Simulation summary

rev-vdW-DF2 gives BPS$_4$ [P-42c] a binding energy of chains of 125 meV/Å and a free chain's energy above the lowest solid of 140 meV/Å.